Calculated properties

## zincblende BiGa
MACE-MPA-0 (machine-learned potential) results
unit cell volume (8 atoms): 259.8 Å³

## Ag4P3 (P-1)
r2SCAN+rVV10 results
unit cell volume: 1006 Å³
number of atoms in the cell: 56
volume per atom: 17.97 Å³

## Ag2CaO4Sr (C2/c, No. 15)
HSE06 results
volume of the unit cell: 464.6 Å³
number of atoms in the cell: 32

## Ti4C2Ge (R3m)
LDA results
cell volume V (hexagonal axes): 296.2 Å³
number of formula units Z: 3
volume per atom: 14.10 Å³

## GeNb4Sn3 (P-43m, No. 215)
r2SCAN results
conventional cell volume: 235.6 Å³
number of formula units Z: 1
volume per atom: 29.45 Å³

## Ga4Ge2SeTe (I-4, No. 82)
LDA results
unit cell volume (16 atoms): 387.7 Å³
volume per atom: 24.23 Å³

## ilmenite-type LiNbO3
MACE-MPA-0 (machine-learned potential) results
volume of the conventional unit cell (hexagonal axes, 30 atoms): 352.4 Å³
volume per atom: 11.75 Å³

## Ca2O7Ta2 (C2/m, No. 12)
SG4 results
cell volume V: 353.1 Å³
number of atoms in the cell: 22

## Co4Ge3Mn4SnTi4 (P-43m, No. 215)
SOGGA results
volume of the conventional unit cell: 194.5 Å³
number of formula units Z: 1
volume per atom: 12.16 Å³

## ferroelectric LiTaO3 (R3c)
LDA results
conventional cell volume (hexagonal axes, Z = 6): 304.8 Å³

## Cl4Cs2Yb (I4/mmm, No. 139)
r2SCAN+rVV10 results
unit cell volume: 485.8 Å³
number of atoms in the cell: 14

## InPSZn (R3m, No. 160)
PET-OMAD-S (machine-learned potential) results
unit cell volume (hexagonal axes, Z = 3): 271.0 Å³

## CoCu3Pt3 (Imm2, No. 44)
PBEsol results
volume of the conventional unit cell: 182.7 Å³
number of formula units Z: 2

## As2Fe3HfTi (R3m, No. 160)
revTPSS results
unit cell volume (hexagonal axes, 21 atoms): 280.6 Å³

## LaAgH3 (Pm-3m)
BEEF-vdW results
cell volume V: 63.00 Å³
number of atoms in the cell: 5
volume per atom: 12.60 Å³

## MoRe3S4Se4 (Pm, No. 6)
PBE+D3(BJ) results
unit cell volume: 220.6 Å³
number of formula units Z: 1
volume per atom: 18.38 Å³

## Cd3O4Zn (P-43m, No. 215)
WC results
volume of the conventional unit cell: 119.9 Å³
number of formula units Z: 1
volume per atom: 14.99 Å³

## In3Na5O4 (I4/mmm, No. 139)
PBE+D4 results
volume of the unit cell (Z = 2): 419.3 Å³

## Fe9Zn2Cd (Cmmm)
PBEsol results
remark: doubtful
volume of the conventional unit cell (24 atoms): 275.8 Å³

## HfO35Ta15 (Amm2, No. 38)
PBEsol results
cell volume: 1300 Å³
number of atoms in the cell: 102

## B19 AuTi (Pmma, No. 51)
MACE-MPA-0 (machine-learned potential) results
cell volume: 68.06 Å³
number of atoms in the cell: 4
volume per atom: 17.02 Å³

## AsDy (Fm-3m, No. 225)
vdW-DF-cx results
unit cell volume (Z = 4): 189.6 Å³

## Co3O16P4 (P2_1/c, No. 14)
r2SCAN+U results
conventional cell volume (46 atoms): 576.4 Å³
volume per atom: 12.53 Å³

## Co (Fmmm, No. 69)
MEAM (force field) results
remark: not the ground state; doubtful: it relaxed to a cell whose proportions differ from the given one's by over 8%
cell volume: 44.27 Å³
number of atoms in the cell: 4
volume per atom: 11.07 Å³